Simulation summary

MnPt3O8 in Pmc21 by HSE06 hybrid DFT (remark: the magnetic order is undecided) => magnetic moment 0.00 μB per formula unit